DFT results

According to r2SCAN, Ga3AlO6 in P-1 has a specific heat (300 K) of 0.537 kJ/(kg K).

According to r2SCAN, PdAsSe in P2_13 has a ΔSC of 0.17 meV, a relative spread of the superconducting gap of 35 %, a London magnetic penetration depth of 67 nm, a coherence length in the superconducting state of 330 nm, a phonon-enhanced Sommerfeld coefficient of 6.7 mJ/(K² mol of formula units) and a N_↑(EF) + N_↓(EF) of 0.64 per eV per atom.

At the PBEsol level, Na3BrI2 in Cm (P1 order) shows an atomic volume of 40 Å³/atom.

At the r2SCAN level, Ta5VFe4 in P4/mmm shows a DOS at the Fermi level of 0.70 per eV per atom.

According to r2SCAN, Ag4AuGa3 in I4/mmm (remark: metallic, and in good metals electrons carry most of the heat) has a K/G of 6.87, a vl of 3.31 km/s, a transverse sound velocity of 1.16 km/s, a Debye sound velocity vD of 1.32 km/s, a Debye temperature of 152 K and a minimum lattice thermal conductivity of 0.47 W/(m·K).

At the HSE06 level, the S 2p3/2 core level of WMo3S8 in P-6m2 shows an EB referred to the valence-band maximum (VBM) of 161.54 eV.

At the HSE06 level, HgCd2S3 in Cc shows a Nv*K* for holes (HSE06) of 3.0, a mh* in the lightest direction (HSE06) of 0.74 m₀, a mh* in the heaviest direction (HSE06) of 0.88 m₀, a minimum same-k energy spacing between the topmost valence band and the next near the valence band maximum in HSE06 of 0.01 eV, an assured Nv*K* for holes (HSE06) of 3.0 and an assured hole DOS mass mdh calculated with the HSE06 hybrid functional of 1.70 m₀.

At the r2SCAN level, Mg2Ag7Sn2 in C2/m shows a real permittivity ε′ at 633 nm of -13 and an imaginary part of the dielectric function at 633 nm of 20.

At the r2SCAN shifted to the HSE06 gap level, GaAlAsP in R3m shows a real part of the refractive index at 589 nm with the electric field perpendicular to c of 3.22 and a c-axis refractive index at 589 nm of 3.24.

At the r2SCAN+rVV10 level, Mg3MnSe4 in P-43m shows a stiffness coefficient c11 of 64.2 GPa, a stiffness coefficient c12 of 45.8 GPa and a stiffness coefficient c44 of 24.1 GPa.

According to r2SCAN with HSE06 band edges, interstitial O in Li2O in Fm-3m (in the growth that favours it most) has a defect formation energy ΔHD,q (q = +1, EF = EV) of 1.61 eV, a defect formation energy ΔHD,q (q = 0, EF = EV) of 2.50 eV, a defect formation energy ΔHD,q (q = -1, EF = EV) of 5.88 eV and a defect formation energy ΔHD,q (q = -2, EF = EV) of 9.69 eV.

According to r2SCAN, Mg3PtAu2 in P4/mmm (remark: metallic, and in good metals electrons carry most of the heat) has a carrier thermal conductivity at 300 K according to the Wiedemann–Franz law of 110 W/(m·K), a K/G of 3.32, a vl of 3.64 km/s, a transverse sound velocity of 1.69 km/s, a Debye sound velocity vD of 1.90 km/s, a Debye temperature of 221 K and a minimum lattice thermal conductivity of 0.60 W/(m·K).

According to PET-MAD-S 1.6+D3(BJ) (machine-learned potential), Cd2MgZn3S2Se4 in P1 has an atomic volume of 24 Å³/atom.

According to r2SCAN, Na3LiHf2O6 in C2/m has a shortest Hf–O bond length of 2.09 angstrom, a shortest Li–O bond length of 2.26 angstrom and a shortest Na–O bond length of 2.31 angstrom.

According to r2SCAN with spin–orbit coupling, Ag2GeSeS2 in Cmc2_1 (remark: The undoped crystal's own electrons and holes change the coefficient by 10 μV/K or more up to 10¹⁹ per cm³ at 900 K, and the second set's often at heavier doping and lower temperature too. Those values hang on the gap, and on giving electrons and holes the same relaxation time. r2SCAN usually makes a gap too narrow. HSE06 gives these bands a gap of 1.45 eV) has an intrinsic electrical conductivity divided by the relaxation time at 600 K of 0.0027 ×10¹⁸ per Ω m s and an intrinsic electrical conductivity divided by the relaxation time at 900 K of 0.064 ×10¹⁸ per Ω m s.

At the rVV10 level, CaClI in C2/m shows an atomic volume of 34 Å³/atom.

At the HSE06 level, AgPdAuO4 in Imma shows a calculated minimum direct energy gap of 1.29 eV, a calculated band gap with SOC of 1.15 eV and a calculated direct band gap with SOC of 1.33 eV.

According to MACE-MPA-0 (machine-learned potential), MgCd3S3Se in Fmm2 has an arithmetic mean of the Voigt and Reuss shear moduli of 31.80 GPa, an E_Hill of 82.57 GPa, a maximum phonon frequency at Γ (simulation cell) of 263.2 cm⁻¹, an energy per atom referenced to the Pmmm atomic arrangement of -3.762 meV per atom, a Hill-averaged Poisson ratio of 0.298 and a longitudinal acoustic velocity (polycrystalline average) of 4.557 km/s.

According to r2SCAN, La2Pt2O7 in Fd-3m (at 600 K) has a phonon frequency below which 50% of the heat is carried of 49 cm⁻¹ and a phonon frequency below which 90% of the heat is carried of 177 cm⁻¹.

According to r2SCAN, KOsF8 in P4/nmm has a magnetization M of 0.0 Bohr magnetons per atom.

At the r2SCAN level, CaNiSiN in P4/nmm shows an EFG Vzz (Ca) of 1.62 ×10²¹ V/m², a (Vxx − Vyy)/Vzz at the Ca site of 0.00, a Ca quadrupolar coupling magnitude of 1.60 MHz, a Ca NQR frequency ν_NQR (highest line) of 0.343 MHz, an EFG Vzz (Ni) of -1.09 ×10²¹ V/m² and a (Vxx − Vyy)/Vzz at the Ni site of 0.00.

According to r2SCAN, CaMg2N2 in P-3m1 has a total (electronic + ionic) dielectric constant of 16.

According to G0W0+BSE, K2TlInBr4 in P2/m has a RI at 589 nm (incl. excitons) of 2.004.

At the r2SCAN level, Zr2TaFe5B2 in P4/mbm shows a density of states at the Fermi level with spin-orbit coupling of 0.38 per eV per atom and an atomization energy per atom with SOC of 5.65 eV atom⁻¹.

According to HSE06 with spin–orbit coupling, free holes in MgHgSi2As4 in I-4 has a largest ratio of power factor to scattering time at 300 K of 20 ×10¹⁰ W/(m K² s), a largest ratio of power factor to scattering time at 600 K of 48 ×10¹⁰ W/(m K² s) and a largest ratio of power factor to scattering time at 900 K of 65 ×10¹⁰ W/(m K² s).

According to HSE06, Mn substituting for Fe in TaRuFeAl in F-43m (1 in 8) has a calculated gap between the highest occupied and lowest unoccupied levels of 0.000 eV.

According to r2SCAN+rVV10, NiS(11-20) [R3m] grown on ZrB12(100) [Fm-3m] has a work per unit area to separate the interface into two free surfaces of 2.53 J m-2, a shortest interatomic distance across the interface of 1.91 angstrom and a contact potential difference V_CPD of 1.37 eV.

According to r2SCAN, SrPd2SnBi in P4/nmm has a 400–700 nm absorption cross section per volume of a sphere in water in the small-particle limit of 32 μm²/μm³ and a 700–1350 nm absorption cross section per volume of a sphere in water in the small-particle limit of 5.8 μm²/μm³.

At the PBEsol level, Ti4CoGa3 in P4/mmm shows an atomic volume of 14 Å³/atom.

According to r2SCAN+rVV10, glassy Ge47Se28Te25 (remark: a learned potential made the glass; this method failed its lab check; its conductivities tend to be low) has a thermal conductivity (Allen-Feldman, 300 K) of 0.182 W/(m·K) and a Dth at 300 K of 0.129 mm²/s.

At the r2SCAN+D3(BJ)-ATM level, Zr2TiS3H3Br3 in Cm shows an atomic volume of 17 Å³/atom.

According to r2SCAN, MgMnPt2 in P4/mmm has a Mn quadrupolar coupling magnitude of 16.5 MHz and a Mn NQR frequency ν_NQR (highest line) of 4.94 MHz.